formula & symmetry & case & lab value & theory & remark & result \\
\hline
CoK2FrO2 & I4/mmm & - & - & DFT-r2SCAN & - & conduction-band effective mass 0.60 m_0 \\
Ni3PdGe2 & P4mm & - & - & DFT-PBEsol & - & density of states within about 0.4 eV of the Fermi energy 0.277 states/eV per atom \\
Tl2MnAuBr6 & P1 & - & - & r2SCAN+U+rVV10 shifted to the HSE06 gap & - & computed absorption onset relative to the band gap 0.19 eV; direct absorption onset at α = 10 μm⁻¹ 0.96 eV; absorption coefficient at 589 nm from direct transitions 7.1 per μm; maximum theoretical PV efficiency for a 0.5-micrometer-thick absorber (direct absorption only) 16.1 % \\
amorphous La58Zr42 oxide & - & - & - & r2SCAN+rVV10 & a learned potential made the glass & 300 K min. thermal conductivity (Cahill-Pohl) 0.82 W/(m K); Cahill-Pohl minimum thermal conductivity at high temperature 0.91 W/(m K); longitudinal sound velocity v_l 5.02 km/s; transverse acoustic velocity 2.49 km/s \\
SmCe3Rb4S8 & R-3m & - & - & r2SCAN+rVV10 & - & electron effective mass in the ab plane 1.1 m_0; c-axis electron effective mass 1.0 m_0 \\
CuZn2In & P21/m & - & - & DFT-r2SCAN & - & CIE 1976 lightness 93; CIELAB a* (+ red, − green) -1; CIELAB b* 0.00; CIELAB chroma 1 \\
UOSe & P4/nmm & - & density = 10.4 g/cm³ (tetragonal) & DFT-r2SCAN & - & crystallographic density D_x 10.2 g/cm^3 \\
AlZnAg2 & Imm2 & - & - & DFT-r2SCAN & - & width of the photon-energy range with hyperbolic dispersion 0.00 eV; average interband dielectric loss factor ε″ over the 800–2500 nm band 22 \\
Ba3O2Cl & P-3m1 & (10-11)-oriented surface & - & DFT-r2SCAN & - & E_surf 0.4 J/m^2 \\
Ga2ZnPdSr & I-4m2 & - & - & BEEF-vdW & - & density of states within about 0.2 eV of the Fermi energy 0.531 states/eV per atom \\
Zr3AuS & Cmcm & temperature: 300, mass of: S, mass: 91.0 & - & Boltzmann equation in r2SCAN, with S's mass set to 91 & - & mean phonon Γ/ω at 300 K (r2SCAN BTE, atomic mass of one species altered) 2.04 %; off-diagonal share of the phonon thermal conductivity at 300 K from r2SCAN Boltzmann transport with one atomic species assigned a different mass 5.34 %; four-phonon scattering fraction for heat-carrying modes at 300 K from the Boltzmann transport equation with r2SCAN and an altered atomic mass for one element 5.9 %; mean free path Λ_50 at which the normalized cumulative κ_lat reaches 0.5 (r²SCAN BTE, one element's mass modified, T = 300 K) 12.2 nm \\
Sn2InCu6Rh3 & C2/m & - & - & PET-OMat-S (machine-learned potential) & - & minimum optical phonon frequency ω_min at the Γ point (imaginary modes negative) 61.82 1/cm \\
Bi6Sr4O19 & I23 & - & - & r2SCAN+rVV10 & - & computed band gap E_g 0.6 eV \\
LaSbP2 & Cm & - & - & DFT-r2SCAN & - & mean atomic volume 25 Å^3/atom \\
AlNb2Ti & Ama2 & - & - & DFT-r2SCAN & - & crystallographic density D_x 6.30 g/cm^3; energy above the lowest-energy combination of other phases 49 meV atom⁻¹; atomization energy per atom 5.52 eV atom⁻¹; density of states at the Fermi energy 1.20 per eV per atom \\
CrGeSbO6 & P42nm & - & - & r2SCAN+U & - & maximum sphere-projected spin moment 2.42 μ_B; E(best non-AM order) − E(best AM order) -0.9 meV per magnetic atom \\
Ni2SrC2 & I4/mmm & - & - & DFT-r2SCAN & - & crystallographic density D_x 5.96 g/cm^3; energy above the lowest-energy combination of other phases 313 meV atom⁻¹; atomization energy per atom 5.10 eV atom⁻¹; density of states at the Fermi energy 0.48 per eV per atom \\
TlCa4Ti2Ta3O16 & P21/c & - & - & DFT-r2SCAN & - & mean atomic volume 13 Å^3/atom \\
Ni3Ti5 & I4/mcm & - & - & DFT-r2SCAN & - & CIE 1976 lightness 79; CIELAB a* (+ red, − green) -1; CIELAB b* 1; CIELAB chroma 1 \\
ZnK2Cs2Sb2 & R-3m & - & - & DFT-HSE06 & - & computed minimum direct energy gap 1.51 eV; computed E_g^SOC 1.33 eV; computed E_g^dir (with SOC) 1.33 eV \\
Ni9YSi3 & C2/m & - & - & DFT-r2SCAN & - & unscreened Drude plasma energy 3.09 eV; lowest unscreened intraband plasma energy over electric-field directions 2.85 eV; lowest volume plasmon energy E_p 19.16 eV; plasmonic figure of merit −ε′/ε″ at 633 nm 0.37; percentage of solar radiation absorbed by an opaque slab 36 %; T_lum (film thickness 10 nm) 24 % \\
InMnNO & Pmc21 & at the lattice parameters of MgInNO & - & MACE-MPA-0 (machine-learned potential) & - & minimum optical phonon frequency ω_min at the Γ point (imaginary modes negative) 65.53 1/cm \\
AuPt4La2Sb3 & P-4m2 & - & - & DFT-r2SCAN & - & intraband plasma frequency 3.60 eV; r.m.s. Fermi speed 5.30 ×10⁵ m/s; interconnect figure of merit ρλ 21.8 ×10⁻¹⁶ Ω m²; ħω_p,min 1.96 eV; maximum plasma frequency 4.19 eV; product of bulk resistivity and mean free path (ρ_0λ) along the optimal axis 16.5 ×10⁻¹⁶ Ω m² \\
InHg2LiSe2S2 & P-4 & superlattice with a 2 + 2 repeat & - & MACE-MPA-0 (machine-learned potential) & - & ΔH_f -0.5 eV atom⁻¹ \\
V3Sb (100) on a cadmium oxide (100) substrate & - & - & - & r2SCAN+rVV10 & - & minimum atom–atom distance between film and substrate 1.81 Å; interface dipole barrier 0.03 eV \\
Na2FrAsS4 & I-42m & - & - & SCAN & - & mean atomic volume 29 Å^3/atom \\
BaYAgSe3 & Cmcm & holes & - & r2SCAN with spin–orbit coupling & - & peak thermoelectric power factor per relaxation time at 300 K for a thermopower magnitude of 100 μV/K or more 4.3 ×10¹⁰ W/(m K² s) \\
AlK3O3 & C2/m & - & - & DFT-HSE06 & - & optical permittivity ε_opt 2.51; index of refraction 1.58; birefringence Δn 0.019; sub-bandgap reflectance 0.051; electronic polarizability volume 9.60 Å³ per formula unit \\
Nb2NaRbSe4 & P-3m1 & start: r²SCAN, carriers: electrons & - & G0W0@r2SCAN, with spin-orbit coupling where it matters, at 300 K & - & electron DOS effective mass (G0W0) 3.71 m_0 \\
YNbP2O12S & Cc & - & - & r2SCAN with spin–orbit coupling & - & spin-splitting energy ΔE (VB) 0.00 meV; SOC-induced conduction-band spin splitting 0.00 meV \\
Zn2HgCdSe4 & P3m1 & - & - & HLE17 & - & conduction-band effective mass 0.11 m_0 \\
Y5Sb4S & I4/m & (100)-oriented surface, outermost layer YS, subsurface YSb and, on the other side, outermost layer YSb, subsurface Sb & - & r2SCAN+rVV10 & - & γ_avg 0.98 J/m^2; mean direction-averaged surface stress (tensile positive) 0.6 N/m \\